According to PBE+U, K2Fe2V4O13 (space group C2/m, monoclinic) has a volume of the conventional unit cell of 543.9 Å³ and a number of atoms in the cell of 42.
According to r²SCAN, Sn2SiGe7 (space group Cm, monoclinic) has a unit cell volume (20 atoms) of 495.7 Å³.
According to PBEsol, Cu3BiS4 (space group I-42m, tetragonal) has a unit cell volume of 314.5 Å³, a number of atoms in the cell of 16 and a volume per atom of 19.66 Å³.
At the r2SCAN+rVV10 level, AsTe (space group P-3m1) shows a unit-cell volume of 320.8 Å³, a number of formula units Z of 6 and a volume per atom of 26.73 Å³.
According to PBEsol, Hf2OCl5 (space group I4/mmm, tetragonal) has a unit cell volume (16 atoms) of 429.5 Å³ and a volume per atom of 26.84 Å³.
At the r²SCAN level, Pt4Cu4Au5 (space group I4/m, tetragonal) shows a unit cell volume (26 atoms) of 391.0 Å³ and a volume per atom of 15.04 Å³.
At the SevenNet-l3i5 (machine-learned potential) level, TiTa2W (space group P4/mmm) shows a unit-cell volume (Z = 1) of 68.97 Å³.
According to HSE06, AlNbO4 (space group I41md, tetragonal) has a unit-cell volume (24 atoms) of 245.8 Å³.
At the r2SCAN+rVV10 level, KRu2As2 (space group I4/mmm, tetragonal) shows a volume of the conventional unit cell of 210.3 Å³ and a number of atoms in the cell of 10.
At the r²SCAN level, Cr3Co6InGa2 (space group Immm, orthorhombic) shows a cell volume V (24 atoms) of 287.1 Å³.
According to PBE, La2MgIr3 (space group R-3m, rhombohedral) has a unit-cell volume (hexagonal axes, Z = 3) of 358.7 Å³.
At the rVV10 level, C10H8As3O6Nb (space group C2) shows a volume of the conventional unit cell (56 atoms) of 763.7 Å³.
At the PBEsol level, HfRu2NbO8 (space group P2/m) shows a volume of the unit cell (Z = 1) of 134.7 Å³.
According to r2SCAN+rVV10, Ge4Te3Se (space group P2/c) has a cell volume V of 413.9 Å³ and a number of formula units Z of 2.
According to SevenNet-l3i5 (machine-learned potential), MnFe6Ge6 (space group P6/mmm, hexagonal) has a cell volume (13 atoms) of 175.8 Å³.
According to SevenNet-0 (machine-learned potential), ScAuGe (space group P63mc, hexagonal) has a unit cell volume of 114.8 Å³, a number of atoms in the cell of 6 and a volume per atom of 19.12 Å³.
According to r2SCAN+rVV10, K4CeY3S8 (space group R-3m, rhombohedral) has a unit cell volume (hexagonal axes, Z = 3) of 1254 Å³.
According to PBEsol, Nb5Mn4Ni (space group P4/mmm) has a unit cell volume (10 atoms) of 139.0 Å³.
According to r²SCAN, CdZn7 (space group Fm-3m) has a volume of the unit cell of 493.5 Å³ and a number of atoms in the cell of 32.
At the r²SCAN level, CsNO2 (space group P3121, trigonal) shows a unit cell volume of 291.5 Å³ and a number of atoms in the cell of 12.
At the PBEsol level, NbTaGe2Sb2 (space group P4mm, tetragonal) shows a cell volume (6 atoms) of 111.9 Å³.
At the PET-OMat-S (machine-learned potential) level, Pb2Zn2S3Te (space group P3m1, trigonal) shows a cell volume (8 atoms) of 232.1 Å³.
At the PBE level, Li2Ba2Te3 (space group R-3m, rhombohedral) shows a unit cell volume (hexagonal axes) of 739.8 Å³ and a number of formula units Z of 3.
At the MS-B86bl level, NaK2AlF6 (space group Fm-3m) shows a conventional cell volume of 578.2 Å³ and a number of formula units Z of 4.